Calculated properties

r2SCAN predicts that RhPtCuAl (#216) has a formation enthalpy of -0.7 eV/atom.
r2SCAN gives Pt₆Zn₅Ga (#71) a formation enthalpy of -0.6 eV/atom.